DFT results

TaFeCaSrO6 [F-43m] by MACE-MPA-0 (machine-learned potential) => unit cell volume (Z = 4) 512.0 Å³
ZnSrBaTeO6 [Cm] by DFT-HSE06 => unit cell volume 261.3 Å³, number of atoms in the cell 20
Sn8AuCu [C222] by WC => unit cell volume 491.6 Å³, number of atoms in the cell 20
Ga27As26N [F-43m] by DFT-HSE06 => unit cell volume (216 atoms) 4838 Å³
CrLiO2 [C2/m] by PET-OMat-S (machine-learned potential) (remark: doubtful) => unit cell volume (Z = 2) 73.52 Å³
Ta2Si2O12S [Cc] by DFT-r2SCAN => unit cell volume (68 atoms) 1000 Å³
Na2Ti3F8 [C2/m] by r2SCAN+U => unit cell volume (Z = 2) 372.6 Å³
MoTiC [I-4m2] by DFT-r2SCAN => unit cell volume (12 atoms) 154.9 Å³, volume per atom 12.91 Å³
MgCd2Se2Te [Imm2] by DFT-r2SCAN => unit cell volume (Z = 2) 362.2 Å³, volume per atom 30.18 Å³
BeNaF3 [Cc] by r2SCAN+rVV10 => unit cell volume (Z = 4) 264.0 Å³
Al4ThHo [I-4m2] by DFT-r2SCAN => unit cell volume (12 atoms) 275.8 Å³
Mg2AuAg [Fm-3m] by MACE-MPA-0 (machine-learned potential) => unit cell volume 289.7 Å³, number of formula units Z 4, volume per atom 18.10 Å³
PbAgCoFe [F-43m] by CHGNet 0.3.0 (machine-learned potential) => unit cell volume 268.7 Å³, number of formula units Z 4
TlHgSi7As [P3m1] by r2SCAN+rVV10 => unit cell volume 227.9 Å³, number of formula units Z 1, volume per atom 22.79 Å³
hcp Re [P63/mmc] by DFT-r2SCAN => unit cell volume (2 atoms) 29.40 Å³, volume per atom 14.70 Å³
Rb3NbSe2Te2 [Fmm2] by PBEsol+D3(BJ) => unit cell volume (Z = 4) 1132 Å³, volume per atom 35.39 Å³
AlSbF6 [R-3] by r2SCAN+rVV10 => unit cell volume (hexagonal axes, Z = 3) 309.1 Å³, volume per atom 12.88 Å³
CuSbSn [R-3m] by PET-OMat-S (machine-learned potential) (remark: doubtful: it relaxed to a cell whose proportions differ from the given one's by over 8%) => unit cell volume (hexagonal axes) 421.0 Å³, number of atoms in the cell 18
ordered InSe0.5S0.5 [C2/m] by PET-OMat-S+D3(BJ) (machine-learned potential) => unit cell volume 445.9 Å³, number of atoms in the cell 16
Pt6CrMg [P4/mmm] by DFT-r2SCAN => unit cell volume (Z = 1) 119.8 Å³
In2GaAs3 [Imm2] by DFT (LDA) => unit cell volume 308.8 Å³, number of atoms in the cell 12
ScCu2Zn [Pm-3m] by PET-OMAD-S (machine-learned potential) => unit cell volume (16 atoms) 229.6 Å³
Rb4BeAs2 [R-3m] by SevenNet-l3i5 (machine-learned potential) => unit cell volume (hexagonal axes, 21 atoms) 854.4 Å³, volume per atom 40.69 Å³
InCu3BaS4 [Ama2] by PET-OMat-S (machine-learned potential) => unit cell volume (Z = 4) 772.6 Å³